DFT results

ScPd2Zn in Fm-3m
functional: r2SCAN meta-GGA
Bader partial charge averaged over Sc sites: 1.65 e
Bader partial charge averaged over Pd sites: -0.93 e
Bader partial charge averaged over Zn sites: 0.21 e

MgRhGa in P-62m
functional: r2SCAN meta-GGA
Bader partial charge averaged over Mg sites: 1.59 e
Bader partial charge averaged over Rh sites: -1.72 e
Bader partial charge averaged over Ga sites: 0.13 e

YAuGa in Imm2
functional: r2SCAN meta-GGA
Bader partial charge averaged over Y sites: 1.76 e
Bader partial charge averaged over Au sites: -1.48 e
Bader partial charge averaged over Ga sites: -0.28 e

trigonal PaP₂O₆F₂ in P3̄m1
functional: r²SCAN+rVV10
Bader partial charge averaged over Pa sites: 2.90 e
Bader partial charge averaged over P sites: 3.92 e
Bader partial charge averaged over O sites: -1.51 e
Bader partial charge averaged over F sites: -0.84 e

TaRh5Ga4 in P4/mmm
functional: r2SCAN meta-GGA
Bader partial charge averaged over Ta sites: 1.17 e
Bader partial charge averaged over Rh sites: -0.77 e
Bader partial charge averaged over Ga sites: 0.66 e

V3PdPt12 in P4/mmm
functional: r2SCAN meta-GGA
Bader partial charge averaged over V sites: 1.42 e
Bader partial charge averaged over Pd sites: 0.12 e
Bader partial charge averaged over Pt sites: -0.37 e

tetragonal AgCo₂Sc₅ in I4/mcm
functional: r2SCAN meta-GGA
Bader partial charge averaged over Sc sites: 1.31 e
Bader partial charge averaged over Co sites: -2.26 e
Bader partial charge averaged over Ag sites: -1.98 e

monoclinic CsCrP₂O₈ in C2/m
functional: r²SCAN+U
Bader partial charge averaged over Cs sites: 0.93 e
Bader partial charge averaged over Cr sites: 2.24 e
Bader partial charge averaged over P sites: 3.87 e
Bader partial charge averaged over O sites: -1.36 e

monoclinic N₂H₈PdCl₆ in P2₁/c
functional: r²SCAN+rVV10
Bader partial charge averaged over N sites: -1.14 e
Bader partial charge averaged over H sites: 0.49 e
Bader partial charge averaged over Pd sites: 1.04 e
Bader partial charge averaged over Cl sites: -0.45 e

tetragonal Ni₄Ti₃As₄ in I4̄2m
functional: r2SCAN meta-GGA
Bader partial charge averaged over Ti sites: 1.46 e
Bader partial charge averaged over Ni sites: -0.41 e
Bader partial charge averaged over As sites: -0.68 e

orthorhombic Zn₃Y in Cmcm
functional: r2SCAN meta-GGA
Bader partial charge averaged over Y sites: 1.62 e
Bader partial charge averaged over Zn sites: -0.54 e

monoclinic SrAgCsBr₄ in P2₁/m
functional: r²SCAN+rVV10
Bader partial charge averaged over Cs sites: 0.86 e
Bader partial charge averaged over Ag sites: 0.39 e
Bader partial charge averaged over Sr sites: 1.61 e
Bader partial charge averaged over Br sites: -0.71 e

orthorhombic LiN in Immm
functional: r2SCAN meta-GGA
Bader partial charge averaged over Li sites: 0.88 e
Bader partial charge averaged over N sites: -0.88 e

orthorhombic Tl₃ICl₂ in Immm
functional: r²SCAN+rVV10
Bader partial charge averaged over Tl sites: 0.68 e
Bader partial charge averaged over I sites: -0.57 e
Bader partial charge averaged over Cl sites: -0.73 e

Ca6SbAs3 in Cmc21
functional: r²SCAN+rVV10
Bader partial charge averaged over Ca sites: 1.40 e
Bader partial charge averaged over Sb sites: -2.00 e
Bader partial charge averaged over As sites: -2.13 e

Hg2SnCl2 in R-3m
functional: r²SCAN+rVV10
Bader partial charge averaged over Hg sites: 0.02 e
Bader partial charge averaged over Sn sites: 1.31 e
Bader partial charge averaged over Cl sites: -0.68 e

CsRbAt2O6 in Pm
functional: r2SCAN meta-GGA
Bader partial charge averaged over Cs sites: 0.85 e
Bader partial charge averaged over Rb sites: 0.87 e
Bader partial charge averaged over At sites: 2.69 e
Bader partial charge averaged over O sites: -1.18 e

arsenopyrite-type FeAsSe
functional: r2SCAN meta-GGA
Bader partial charge averaged over Fe sites: 0.43 e
Bader partial charge averaged over As sites: -0.03 e
Bader partial charge averaged over Se sites: -0.40 e

triclinic B₁₇H₁₇S₂ in P1̄
functional: r²SCAN+rVV10
Bader partial charge averaged over B sites: 0.71 e
Bader partial charge averaged over H sites: -0.59 e
Bader partial charge averaged over S sites: -1.01 e

monoclinic Ge₂SiSe₆ in C2/c
functional: r²SCAN+rVV10
Bader partial charge averaged over Ge sites: 1.02 e
Bader partial charge averaged over Si sites: 2.18 e
Bader partial charge averaged over Se sites: -0.70 e

monoclinic C₂₀H₁₉Br in Pc
functional: r²SCAN+rVV10
Bader partial charge averaged over C sites: -0.04 e
Bader partial charge averaged over H sites: 0.04 e
Bader partial charge averaged over Br sites: -0.10 e

orthorhombic SnAgLa₄O in Cmcm
functional: r2SCAN meta-GGA
Bader partial charge averaged over La sites: 1.33 e
Bader partial charge averaged over Ag sites: -1.85 e
Bader partial charge averaged over Sn sites: -2.01 e
Bader partial charge averaged over O sites: -1.45 e

CaRh4As12 in Im-3
functional: r2SCAN meta-GGA
Bader partial charge averaged over Ca sites: 1.44 e
Bader partial charge averaged over Rh sites: -0.17 e
Bader partial charge averaged over As sites: -0.06 e

tetragonal AlZnIr₂Ni₂Ti₂ in P4̄m2
functional: r2SCAN meta-GGA
Bader partial charge averaged over Ti sites: 1.50 e
Bader partial charge averaged over Ni sites: -0.49 e
Bader partial charge averaged over Ir sites: -2.09 e
Bader partial charge averaged over Zn sites: 0.22 e
Bader partial charge averaged over Al sites: 1.92 e

orthorhombic GaRh₂La₂ in Immm
functional: r2SCAN meta-GGA
Bader partial charge averaged over La sites: 1.33 e
Bader partial charge averaged over Rh sites: -1.22 e
Bader partial charge averaged over Ga sites: -0.23 e

monoclinic TaAsO₄ in Pc
functional: r2SCAN meta-GGA
Bader partial charge averaged over Ta sites: 3.01 e
Bader partial charge averaged over As sites: 1.90 e
Bader partial charge averaged over O sites: -1.23 e

C9H10N4O3 in P-1
functional: r²SCAN+rVV10
Bader partial charge averaged over C sites: 0.40 e
Bader partial charge averaged over H sites: 0.31 e
Bader partial charge averaged over O sites: -0.92 e
Bader partial charge averaged over N sites: -0.99 e

K3PaSn2O6 in P-3m1
functional: r2SCAN meta-GGA
Bader partial charge averaged over K sites: 0.83 e
Bader partial charge averaged over Pa sites: 2.95 e
Bader partial charge averaged over Sn sites: 1.24 e
Bader partial charge averaged over O sites: -1.32 e

tetragonal RuCo₄Mn₅ in P4/mmm
functional: r2SCAN meta-GGA
Bader partial charge averaged over Mn sites: 0.51 e
Bader partial charge averaged over Co sites: -0.47 e
Bader partial charge averaged over Ru sites: -0.65 e

tetragonal Bi₅YLa₄ in I4/m
functional: r²SCAN+rVV10
Bader partial charge averaged over La sites: 1.55 e
Bader partial charge averaged over Y sites: 1.72 e
Bader partial charge averaged over Bi sites: -1.58 e

orthorhombic ScPbRbF₆ in Imma
functional: r2SCAN meta-GGA
Bader partial charge averaged over Rb sites: 0.93 e
Bader partial charge averaged over Pb sites: 1.62 e
Bader partial charge averaged over Sc sites: 2.23 e
Bader partial charge averaged over F sites: -0.80 e

RbSrAlF6 in Imma
functional: r2SCAN meta-GGA
Bader partial charge averaged over Rb sites: 0.93 e
Bader partial charge averaged over Sr sites: 1.72 e
Bader partial charge averaged over Al sites: 2.64 e
Bader partial charge averaged over F sites: -0.88 e